{"formula": "triclinic BaPdI₄O₁₂", "sg": "P1, triclinic", "case": "F dopant on an O site (F(O)) (site 4 of 12), 4.17% F", "xc": "DFT-r2SCAN", "total spin moment ms of the cell [μ_B]": 1}
{"formula": "tetragonal Ni₇Si₂Sb", "sg": "I4/mmm, tetragonal", "xc": "DFT-r2SCAN", "closest Ni–Si contact distance [Å]": 2.26, "dNN(Ni–Ni) [Å]": 2.61, "closest Ni–Sb contact distance [Å]": 2.61}
{"formula": "amorphous silicon aluminum oxynitride (Si₀.₅₁Al₀.₄₉O₁.₄₅₇N₀.₁₉₉)", "xc": "r2SCAN with HSE06's shift", "remark": "a learned potential made the glass", "calculated Tauc gap energy ET [eV]": 5.883, "refractive index (633 nm)": 1.638}
{"formula": "Sr2CrMoO6", "sg": "P21/c", "xc": "r2SCAN+U", "magnetization M [μ_B/atom]": 0.20}